Calculated properties

Crystal, Space group, Case, Method, Remark, Result
Cu2Ga2SeS3, #5, "(11-1) slab, terminated by CuGaSeS over Cu, from the bulk band edges", DFT-HSE06, -, conduction band minimum below the vacuum level 3.9 eV
I-42d CdSnAs2(110) on F-43m ZnTe(110), -, -, DFT-HSE06, not checked against measurements, Ev(CdSnAs2) - Ev(ZnTe) 0.19 eV; Ec(CdSnAs2) - Ec(ZnTe) -1.66 eV
Y10NiCd3, #194, -, DFT-r2SCAN, -, K0 53 GPa
Ca2Mg5Pt3, #36, -, DFT-r2SCAN, -, cell volume per atom 21 Å3/atom
NbSe2, #160, -, r²SCAN+rVV10, -, net magnetic moment of the monolayer 1 μB per formula unit; geometric thickness of one layer (without vdW radii) 3.35 angstrom; strain ε of the layer when freed from the bulk 0.0 %; bulk interlayer spacing 6.46 angstrom; closest atomic contact between neighboring layers 3.71 angstrom
Ga2Se2S, #9, at 300 K, DFT-r2SCAN, -, median MFP of heat-carrying phonons 88 nm; median group velocity of heat-carrying phonons 2.0 km/s; thermal-conductivity-weighted median phonon lifetime 42 ps
KUBr5, #15, -, r²SCAN+U, -, energy separation to the next valence band of the same spin 0.00 eV
C8H6EuNO8, #2, -, DFT-HSE06, -, calculated band-gap energy 2.8 eV
InZrI6, #5, -, r²SCAN+rVV10 shifted to the HSE06 gap, -, calculated energy difference ΔE (absorption onset minus band gap) 0.22 eV; direct absorption onset at α = 10 μm⁻¹ 0.63 eV; direct-transition absorption coefficient α(589 nm) 6.2 per μm; theoretical maximum power conversion efficiency of a 0.5 μm thick solar cell from direct absorption 5.6 %
Ca4SmO(BO3)3, #8, -, DFT-r2SCAN, -, NLO coefficient d_powder 1.53 pm/V; largest second-harmonic generation d coefficient for all-parallel polarisations 2.27 pm/V; nonlinear optical Miller delta δM 0.180 pm/V
amorphous Si84Ca9B7 oxide, -, -, r²SCAN+rVV10, a learned potential made the glass, harmonic heat capacity at 100 K 0.270 kJ/(kg K); harmonic heat capacity at 150 K 0.419 kJ/(kg K); harmonic heat capacity at 200 K 0.545 kJ/(kg K); harmonic heat capacity at 250 K 0.650 kJ/(kg K); harmonic heat capacity at 300 K 0.739 kJ/(kg K); harmonic heat capacity at 400 K 0.875 kJ/(kg K)
Ba2ZnV2O8, #14, -, r²SCAN+U, -, calculated direct band gap 3.95 eV; calculated band gap with SOC 3.93 eV
K3VSe4, I-43m, -, DFT (LDA), -, cell volume per atom 28 Å3/atom
Ca2NiIrN2, #47, -, DFT-r2SCAN, -, cell volume per atom 16 Å3/atom
Cu3PSe2S2, Pmn21, "(100) surface, ending in half a plane of Cu over S, from the bulk band edges", DFT-HSE06, -, E_vac − E_VBM 6.2 eV
CsCl-type MgAu, -, -, PBEsol + spin-orbit coupling, -, bulk resistivity at room temperature 7 uOhm cm
CaFe2Si2B, P4/mmm, -, DFT-r2SCAN, -, unscreened Drude plasma frequency ħω_p 2.90 eV; smallest principal Drude plasma energy ħω_p 1.52 eV; lowest plasmon energy 17.49 eV; solar absorptance of an opaque sample 52 %; visible light transmittance of a 10 nm film 34 %; hyperbolic spectral bandwidth Δ(ħω) 0.00 eV
ferroelectric orthorhombic ZrO2, -, Ni atom occupying a Zr lattice site (NiZr), r²SCAN with HSE06 band edges, further charges may be stable, "zero-phonon line for electron capture in charge state -1 3.64 eV; Franck–Condon relaxation energy on electron trapping by the -1 charge state 1.04 eV; mean phonon energy Eph for capture of an electron by the -1 charge state 66 meV; S (Huang–Rhys, lower bound) for e⁻ capture at q = -1 15.8; classical NMP barrier (e⁻ capture, initial charge state -1) 1.63 eV; photoluminescence peak energy for radiative recombination of a conduction-band electron with the defect in charge state -1 2.60 eV"
CaFeTeO6, #149, -, PBEsol+DMFT at 600 K with no U on the anions, -, "optical absorption edge of the insulator at α = 5 μm⁻¹ from dynamical mean-field theory 1.9 eV; absorption coefficient at a wavelength of 633 nm from dynamical mean-field theory 6.2 per μm; R(633 nm) from DMFT 21 %; calculated paramagnetic bandgap Eg in the dynamical mean-field theory optics calculation 0.4 eV; α_sol (200 nm insulator film, DMFT) 54 %"
Y2Ni2Pd, #71, -, DFT-r2SCAN, -, Y 4d partial density of states at the Fermi level per eV per Y atom 0.83; Ni 3d partial density of states at the Fermi level per eV per Ni atom 0.66; Pd 4d partial density of states at the Fermi level per eV per Pd atom 0.25
Hf8C3As2N3, #164, "O atom occupying a N lattice site (ON) (site 1 of 2), 16.7% O", DFT-r2SCAN, -, lattice parameter a 3.332 angstrom; unit cell dimension c 22.74 angstrom; mean distance between the dopant and its 6 nearest neighbours 2.368 angstrom; relative change in volume per atom 0.220 %
SrCa2In2Ge, #63, "(001) slab, terminated by In over Ca", DFT-r2SCAN, -, change in distance of the outermost In atoms from the slab midplane on relaxation -0.03 angstrom
Mg3FeCr8O16, #1, -, r²SCAN+U, -, modulus of elasticity in shear 73.8 GPa; modulus of elasticity in tension 196 GPa; transverse contraction ratio 0.33; density 4.55 g/cm^3; incompressibility K 188 GPa; universal anisotropic index 0.50
RuPdGa2, Fm-3m, -, DFT-PBEsol, -, bulk resistivity at room temperature 14 uOhm cm